| formula | space group | method | result |
|---|---|---|---|
| Zr2NiSiP | P63/mmc, no. 194 | DFT-r2SCAN | P 3p electron count per atom (filled states) 3.8; mean energy of the filled phosphorus 3p states measured from the Fermi level -3.63 eV |
| Y3Mg2Au3Cd | Amm2 | DFT-r2SCAN | Y 4d electron count per atom (filled states) 2.3; mean energy of the filled yttrium 4d states measured from the Fermi level -2.10 eV; Au 5d electron count per atom (filled states) 9.6; mean energy of the filled gold 5d states measured from the Fermi level -5.11 eV; Cd 4d electron count per atom (filled states) 9.9; mean energy of the filled cadmium 4d states measured from the Fermi level -9.05 eV |
| Bi2CuHfS5 | Cmc21, no. 36 | r2SCAN+rVV10 | S 3p electron count per atom (filled states) 4.7; mean energy of the filled sulfur 3p states measured from the Fermi level -4.13 eV |
| MnCoAl5 | P4/mmm | DFT-r2SCAN | Mn 3d electron count per atom (filled states) 5.8; mean energy of the filled manganese 3d states measured from the Fermi level -3.06 eV; Co 3d electron count per atom (filled states) 8.2; mean energy of the filled cobalt 3d states measured from the Fermi level -1.99 eV; Al 3p electron count per atom (filled states) 2.3; mean energy of the filled aluminum 3p states measured from the Fermi level -4.14 eV |
| BaLaCoO4 | Cm, no. 8 | r2SCAN+U | Co 3d electron count per atom (filled states) 7.0; mean energy of the filled cobalt 3d states measured from the Fermi level -3.71 eV; O 2p electron count per atom (filled states) 5.0; mean energy of the filled oxygen 2p states measured from the Fermi level -2.66 eV |
| ScTi2Mn9 | R-3m, no. 166 | DFT-r2SCAN | Sc 3d electron count per atom (filled states) 1.9; mean energy of the filled scandium 3d states measured from the Fermi level -1.77 eV; Ti 3d electron count per atom (filled states) 2.9; mean energy of the filled titanium 3d states measured from the Fermi level -1.47 eV; Mn 3d electron count per atom (filled states) 5.7; mean energy of the filled manganese 3d states measured from the Fermi level -2.89 eV |
| BaCaGaF7 | P2/c | DFT-r2SCAN | Ba 5p electron count per atom (filled states) 5.9; centroid of the occupied Ba 5p PDOS (E_VBM = 0) -8.56 eV; Ga 4s electron count per atom (filled states) 0.4; centroid of the occupied Ga 4s PDOS (E_VBM = 0) -5.02 eV; Ga 4p electron count per atom (filled states) 0.6; centroid of the occupied Ga 4p PDOS (E_VBM = 0) -3.19 eV |
| ordered YAu2Ga1.5Al0.5 | P-4m2, no. 115 | DFT-r2SCAN | Ga 4p electron count per atom (filled states) 2.5; mean energy of the filled gallium 4p states measured from the Fermi level -3.37 eV; Al 3p electron count per atom (filled states) 2.3; mean energy of the filled aluminum 3p states measured from the Fermi level -3.60 eV |
| RhCu3Al6 | P3m1 | DFT-r2SCAN | Rh 4d electron count per atom (filled states) 8.6; mean energy of the filled rhodium 4d states measured from the Fermi level -3.69 eV; Cu 3d electron count per atom (filled states) 9.7; mean energy of the filled copper 3d states measured from the Fermi level -4.47 eV; Al 3p electron count per atom (filled states) 2.3; mean energy of the filled aluminum 3p states measured from the Fermi level -4.16 eV |
| ScMgCu4 | F-43m, no. 216 | DFT-r2SCAN | Sc 3d electron count per atom (filled states) 2.1; mean energy of the filled scandium 3d states measured from the Fermi level -2.15 eV; Cu 3d electron count per atom (filled states) 9.8; mean energy of the filled copper 3d states measured from the Fermi level -3.25 eV |
| Y2PdTe | R3m, no. 160 | r2SCAN+rVV10 | Y 4d electron count per atom (filled states) 1.9; mean energy of the filled yttrium 4d states measured from the Fermi level -2.63 eV; Pd 4d electron count per atom (filled states) 9.3; mean energy of the filled palladium 4d states measured from the Fermi level -3.81 eV; Te 5s electron count per atom (filled states) 1.7; mean energy of the filled tellurium 5s states measured from the Fermi level -12.07 eV |
| Tl2PbHfTe4 | C2/c, no. 15 | r2SCAN+rVV10 | Hf 5d electron count per atom (filled states) 2.7; Te 5s electron count per atom (filled states) 1.7; centroid of the occupied Te 5s PDOS (E_VBM = 0) -11.49 eV; Te 5p electron count per atom (filled states) 4.4; centroid of the occupied Te 5p PDOS (E_VBM = 0) -2.86 eV |
| C12H16Br2N4NiO4 | P21/c, no. 14 | r2SCAN+rVV10 | N 2p electron count per atom (filled states) 3.8; centroid of the occupied N 2p PDOS (E_VBM = 0) -5.71 eV; H 1s electron count per atom (filled states) 0.5; centroid of the occupied H 1s PDOS (E_VBM = 0) -7.01 eV; Ni 3d electron count per atom (filled states) 8.2; centroid of the occupied Ni 3d PDOS (E_VBM = 0) -1.49 eV |
| Na4Y3NpS8 | R-3m, no. 166 | DFT-r2SCAN | Y 4d electron count per atom (filled states) 1.7; Np 6d electron count per atom (filled states) 2.0; Np 5f electron count per atom (filled states) 4.2; centroid of the occupied Np 5f PDOS (E_VBM = 0) -0.46 eV; S 3p electron count per atom (filled states) 4.9; centroid of the occupied S 3p PDOS (E_VBM = 0) -3.16 eV |